compound & space group & functional & remark & result \\
\hline
CaBr4 & P-1 & PBEsol & - & volume of the conventional unit cell (Z = 2) 306.6 Å³ \\
Ti$_4$MgSiC$_2$ & P$\bar{6}$m2 & LDA & - & unit cell volume (8 atoms) 108.0 Å³ \\
Mn$_3$Al & Fm$\bar{3}$m & PET-OMat-S (machine-learned potential) & not the ground state & volume of the conventional unit cell (16 atoms) 191.0 Å³ \\
In$_3$Ga$_2$As$_2$Sb$_3$ & Cm & SevenNet-l3i5 (machine-learned potential) & - & cell volume V 619.4 Å³; number of formula units Z 2 \\